HfPtCuIn [F-43m]; PBEsol; lowest q = 0 optical phonon frequency ν_opt (minus sign if imaginary) 98.17 1/cm; isotropically averaged linear thermal expansion coefficient (TEC) at 300 K 12.03 ppm/°C; macroscopic Grüneisen parameter at 300 K 2.460; heat capacity at constant pressure (300 K) 100.64 J/(mol K); entropy at 298.15 K 173.56 J/(mol K)
As1 Te3 [No. 166]; r²SCAN+rVV10; hull distance 100 meV per atom; cohesive energy per atom 2.55 eV/atom; total density of states (TDOS) at EF 0.52 per eV per atom; γ_bare 4.92 mJ/(mol K²); crystallographic density Dx 6.69 g/cc; heat of formation with spin-orbit effects included 0.093 eV/atom
As4 Hf2 Ni2 Pd2 Ti1 [No. 6]; r2SCAN; hull distance 13 meV per atom; cohesive energy per atom 5.02 eV/atom; total density of states (TDOS) at EF 0.12 per eV per atom; γ_bare 3.0 mJ/(mol K²); crystallographic density Dx 9.56 g/cc; heat of formation with spin-orbit effects included -0.796 eV/atom
Ce1 Mg1 Zn2 [No. 225]; r2SCAN; hull distance 0.0 meV per atom; cohesive energy per atom 2.46 eV/atom; total density of states (TDOS) at EF 0.70 per eV per atom; γ_bare 6.64 mJ/(mol K²); crystallographic density Dx 5.81 g/cc; vs observed: Sommerfeld coefficient 18 mJ/(mol K²) (polycrystal, antiferromagnetic Kondo-lattice compound, fit includes magnon T^3 term, specific heat)
Au1 Cu1 La4 [No. 62]; r2SCAN; hull distance 65 meV per atom; cohesive energy per atom 4.15 eV/atom; total density of states (TDOS) at EF 1.00 per eV per atom; γ_bare 14.22 mJ/(mol K²); crystallographic density Dx 7.73 g/cc; heat of formation with spin-orbit effects included -0.317 eV/atom
Ba2TiO3H [Immm]; PBEsol+DMFT; linear specific heat coefficient γ 17.500 mJ/(mol K²)
Ba2SmMoO6 [P-1]; r²SCAN+U; heat capacity at constant volume (50 K) 56 J/(mol K); heat capacity at constant volume (100 K) 117 J/(mol K); heat capacity at constant volume (200 K) 181 J/(mol K); heat capacity at constant volume (298 K) 210 J/(mol K); heat capacity at constant volume (600 K) 237 J/(mol K); heat capacity at constant volume (1000 K) 245 J/(mol K)
Co1 Rh1 Ti1 Zn1 [No. 216]; r2SCAN; cohesive energy per atom 4.62 eV/atom; total density of states (TDOS) at EF 0.22 per eV per atom; γ_bare 2.12 mJ/(mol K²); crystallographic density Dx 8.79 g/cc